Calculated properties

When P63/mmc Cr2AlC(0001) on F-43m CdSe(110) is calculated with r2SCAN+rVV10, the shortest distance across is 2.40 Å and the interface dipole is -0.30 eV.